First-principles data

Crystal; Theory; Lattice vibrational entropy at 50 K [J/(mol K)]; Lattice vibrational entropy at 100 K [J/(mol K)]; Lattice vibrational entropy at 200 K [J/(mol K)]; Lattice vibrational entropy at 298 K [J/(mol K)]; Lattice vibrational entropy at 600 K [J/(mol K)]; Lattice vibrational entropy at 1000 K [J/(mol K)]
full-Heusler Ni2HfSn; r2SCAN; 19.6; 59.6; 118.8; 156.4; 224.8; 275.6